DFT results

PBE+D3 run on chloropyromorphite (Pb₅(PO₄)₃Cl) finished: cell volume V = 640.9 Å³, number of formula units Z = 2, volume per atom = 15.26 Å³